At the DFT (r2SCAN) level, orthorhombic SnAu$_6$Pd$_5$ [Immm, No. 71] shows a plasma frequency of 5.22 eV, a rms Fermi velocity of 7.01 ×10⁵ m/s, a resistivity times mean free path of 13.6 ×10⁻¹⁶ Ω m², a lowest plasma frequency of 5.15 eV, a highest plasma frequency of 5.34 eV and a resistivity times mean free path along best axis of 13.3 ×10⁻¹⁶ Ω m². According to DFT (r2SCAN), tetragonal Ag$_5$Ca$_4$Ba [P4/mmm, No. 123] has a plasma frequency of 4.69 eV, a rms Fermi velocity of 5.69 ×10⁵ m/s, a resistivity times mean free path of 14.4 ×10⁻¹⁶ Ω m², a lowest plasma frequency of 4.26 eV, a highest plasma frequency of 4.89 eV and a resistivity times mean free path along best axis of 12.9 ×10⁻¹⁶ Ω m². At the DFT (r2SCAN) level, orthorhombic Ni$_6$ZrSc$_5$ [Cmmm, No. 65] shows a plasma frequency of 5.43 eV, a rms Fermi velocity of 5.08 ×10⁵ m/s, a resistivity times mean free path of 8.75 ×10⁻¹⁶ Ω m², a lowest plasma frequency of 5.26 eV, a highest plasma frequency of 5.60 eV and a resistivity times mean free path along best axis of 8.23 ×10⁻¹⁶ Ω m². According to DFT (r2SCAN), tetragonal Au$_2$RhHf [P4/nmm, No. 129] has a plasma frequency of 5.04 eV, a rms Fermi velocity of 5.98 ×10⁵ m/s, a resistivity times mean free path of 12.2 ×10⁻¹⁶ Ω m², a lowest plasma frequency of 5.03 eV, a highest plasma frequency of 5.05 eV and a resistivity times mean free path along best axis of 11.1 ×10⁻¹⁶ Ω m². According to DFT (r2SCAN), orthorhombic IrZrGe [Pnma, No. 62] has a plasma frequency of 2.94 eV, a rms Fermi velocity of 3.08 ×10⁵ m/s, a resistivity times mean free path of 18.5 ×10⁻¹⁶ Ω m², a lowest plasma frequency of 2.58 eV, a highest plasma frequency of 3.43 eV and a resistivity times mean free path along best axis of 14.9 ×10⁻¹⁶ Ω m². According to DFT (r2SCAN), tetragonal Au$_4$Pt$_2$Ca [I4/mmm, No. 139] has a plasma frequency of 4.59 eV, a rms Fermi velocity of 6.12 ×10⁵ m/s, a resistivity times mean free path of 15.4 ×10⁻¹⁶ Ω m², a lowest plasma frequency of 3.51 eV, a highest plasma frequency of 5.04 eV and a resistivity times mean free path along best axis of 13.1 ×10⁻¹⁶ Ω m². At the DFT (r2SCAN) level, Sr3Mg2Ga4 [C2/m] shows a plasma frequency of 3.10 eV, a rms Fermi velocity of 4.60 ×10⁵ m/s, a resistivity times mean free path of 26.1 ×10⁻¹⁶ Ω m², a lowest plasma frequency of 2.35 eV, a highest plasma frequency of 3.46 eV and a resistivity times mean free path along best axis of 20.2 ×10⁻¹⁶ Ω m². At the DFT (r2SCAN) level, trigonal Y$_2$H$_2$S [P$\bar{3}$m1, No. 164] shows a plasma frequency of 3.53 eV, a rms Fermi velocity of 7.21 ×10⁵ m/s, a resistivity times mean free path of 28.9 ×10⁻¹⁶ Ω m², a lowest plasma frequency of 3.28 eV, a highest plasma frequency of 3.99 eV and a resistivity times mean free path along best axis of 24.5 ×10⁻¹⁶ Ω m².